DFT results

Li3RhPa2Se6 (C2/m); DFT-r2SCAN; D(E_F) with spin-orbit interaction 0.37 per eV per atom
CdBeSe2 (Pmn2_1, orthorhombic); DFT-r2SCAN; distance to the convex hull 57 meV per atom; atomization energy per atom 3.28 eV/atom; mass density 5.21 g cm⁻³
K2Pb2US6 (C2/m); r²SCAN+rVV10; NN U–S separation 2.54 Å; NN Pb–S separation 2.89 Å; NN K–S separation 3.16 Å
BaGa2O4 (Cmc21); DFT-r2SCAN; DOS effective mass m_d* of the conduction band 0.38 m_e; effective conduction band density of states (300 K) 5.8e+18 cm^-3; energy difference between the first and second conduction bands 1.95 eV; m_h* 23 m_e; m_dh* 22 m_e; hole effective density of states (Nv) at 300 K 2.6e+21 cm^-3
orthorhombic LaRh (010)/cubic Sc3InN (100) junction; r²SCAN+rVV10; ideal work of separation 2.01 J/m²; shortest interatomic distance across the interface 2.67 Å; ΔΦ (LaRh relative to Sc3InN) -0.58 eV
FeRhAl2 (P4/mmm, tetragonal); r²SCAN+DMFT at 600 K with a fixed double counting; percentage of magnetic-ion-derived states at the poorer edge of the DMFT gap E_g, reported as 0 if E_g is zero or set by a wide band 0.00 %
β-Si3N4, pair made of an Al substitutional on Si and a Mg substitutional on Si; DFT-HSE06; magnetic moment (q = 0) 1 μB; magnetic moment (q = -1) 0 μB; magnetic moment (q = -2) 1 μB; magnetic moment (q = -3) 0 μB
amorphous SbS (atomic ratio Sb:S = 50:50); r²SCAN+rVV10 (remark: a learned potential made the glass); harmonic c_V at 500 K 0.317 J/(g K); harmonic c_V at 600 K 0.319 J/(g K)
Zr2ON2 (Cm); DFT-r2SCAN; hole eff. mass (5° from [10−1]) 0.99 m_e; m_h* (∥ b) 1.9 m_e; hole eff. mass (9° from [101]) 5.5 m_e
amorphous titanium tantalum zirconium oxide (Ta/(Ti+Ta+Zr) = 0.3, Zr/(Ti+Ta+Zr) = 0.2); r²SCAN+rVV10 (remark: a learned potential made the glass; this method failed its lab check; its conductivities tend to be low); 100 K thermal conductivity by the Allen-Feldman (AF) method 0.412 W/(m·K); 150 K thermal conductivity by the Allen-Feldman (AF) method 0.592 W/(m·K); 200 K thermal conductivity by the Allen-Feldman (AF) method 0.727 W/(m·K); 250 K thermal conductivity by the Allen-Feldman (AF) method 0.826 W/(m·K); 400 K thermal conductivity by the Allen-Feldman (AF) method 0.993 W/(m·K); 500 K thermal conductivity by the Allen-Feldman (AF) method 1.05 W/(m·K)
Pd3Se2 (R32, rhombohedral); DFT-r2SCAN; ΔE_f -0.31 eV/atom
Li(110) on TiSi-ended Ti5Si3(0001) (Mn5Si3 structure); r²SCAN+rVV10; ideal work of separation 1.80 J/m²; work of adhesion (capped at twice the metal surface energy) 1.10 J/m²; contact angle 0 deg; interfacial distance 1.95 Å
HgAuO2 (P-1, triclinic); r²SCAN shifted to the HSE06 gap; static refractive index n(0) 2.69; clamped-ion dielectric permittivity ε(∞) 7.24; refractive index n (λ = 589 nm) 3.13; optical birefringence (λ → ∞) 0.355; birefringence Δn at 589 nm 0.704; optical absorption edge at 1 μm⁻¹ (direct transitions only) 1.98 eV
β-BeO, Mg substitutional on Be, in the growth that favours it most; r²SCAN with HSE06 band edges; energy of defect formation with the Fermi level at the gap centre 1.38 eV
LaBiO2Te (I4mm, tetragonal); DFT-r2SCAN; Pugh's ratio B/G 4.13; P-wave velocity V_P 3.46 km/s; speed of sound (transverse waves) 1.48 km/s; mean sound speed 1.67 km/s; θ_D 179 K; theoretical minimum κ_L 0.46 W/(m·K)
double perovskite Ba2MgWO6, W vacancy; r²SCAN with HSE06 band edges; unpaired-spin count for q = +4 0.00; unpaired-spin count for q = +3 1; unpaired-spin count for q = +1 1; unpaired-spin count for q = 0 0.00; unpaired-spin count for q = -1 1